Crystal  Space group  Theory  Remark  Result
TiHfTaGe$_6$  No. 3  PBEsol  -  mean density of states in a window of roughly ±0.4 eV centred on E$_F$ 0.321 states/eV per atom; polycrystalline shear modulus in the Voigt-Reuss-Hill approximation 106.5 GPa; Hill Young's modulus E$_H$ 255.4 GPa; highest Γ-point phonon frequency of the simulation cell 277.7 cm-1; TiTa$_2$Ge$_6$–TiHf$_2$Ge$_6$ mixing energy (C222 endmembers as reference) -5.210 meV per atom; Poisson's ratio ν$_H$ in the Hill approximation 0.198
Cu$_2$VO$_5$  No. 2  HSE06  -  magnetic moment per atom 0.12 Bohr magnetons per atom
Sr$_2$Pd$_4$P$_3$  No. 119  r2SCAN  -  n(Pd 4d) per atom summed over filled states 9.3; palladium 4d band centre (filled states only, Fermi level at zero) -3.13 eV; n(P 3p) per atom summed over filled states 4.0; phosphorus 3p band centre (filled states only, Fermi level at zero) -3.54 eV
Ag4Sn2Se3STe2  P1  optPBE-vdW  doubtful: the gap is so narrow that the bands may be crossed or inverted  theoretical smallest direct gap 0.029 eV